Computed values

Q: What does r2SCAN+U+rVV10 give for orthorhombic FeCrO2F2 in Pmm2, #25?
A: The elastic constant (C44) is 22.1 GPa, the elastic constant (C55) is 40.7 GPa and the elastic constant (C66) is 86.6 GPa.

Q: What does SG4 give for rhombohedral Sn7S2Se2Te3 in R-3m, #166 (under biaxial strain of +2.4% in the (0001) plane, other dimensions fixed)?
A: The computed band gap is 0.0 eV.

Task: estimate the r²SCAN result for orthorhombic Ta3SiC in Cmcm, #63.
Answer: reflectance (450 nm) 50 %, reflectance (550 nm) 50 %, reflectance (633 nm) 56 % and reflectance (650 nm) 57 %

Q: What does r2SCAN+U, quasi-harmonic to first order give for orthorhombic MgV2O5 in Cmcm, #63?
A: The mean linear thermal expansion at 300 K by r2SCAN+U is 4.6 10⁻⁶/K, the mean linear thermal expansion from 300 to 1000 K by r2SCAN+U is 6.2 10⁻⁶/K, the mean Grüneisen parameter at 300 K by r2SCAN+U is 0.62 and the thermal pressure coefficient at 300 K by r2SCAN+U is 1.47 MPa/K.

Task: estimate the r2SCAN with HSE06 band edges result for N substituting for S in orthorhombic CoSbS3 in Pnma, #62 (4c site (0.28, 0.25, 0.21), most favorable growth conditions for this defect).
Answer: formation energy with Fermi level at valence band top (charge +1) 3.13 eV, formation energy with Fermi level at valence band top (charge 0) 2.99 eV and formation energy with Fermi level at valence band top (charge -1) 3.00 eV

Q: What does r2SCAN+U give for monoclinic BaCoSbO5 in C2/c, #15?
A: The distance to the next valence band of its spin is 0.00 eV.

Task: estimate the r²SCAN result for orthorhombic Ca2MnRh2 in Immm, #71.
Answer: log moment slope with log volume 0.28 and hydrostatic bulk modulus 76.5 GPa

Task: estimate the r2SCAN shifted to the HSE06 gap result for Sr5AgO6 in C2/m.
Answer: computed onset above band gap 0.04 eV, onset of direct absorption at 10 per μm 2.06 eV and efficiency of an ideal solar cell 0.5 μm thick by direct absorption 23.8 %